Calculated properties

melt-quenched amorphous B$_2$O$_3$–SiO$_2$ (37.9 mol% B$_2$O$_3$, 62.1 mol% SiO$_2$) / r²SCAN+rVV10 (remark: a learned potential made the glass; the cells have voids) / density: 2.04 g/cm^3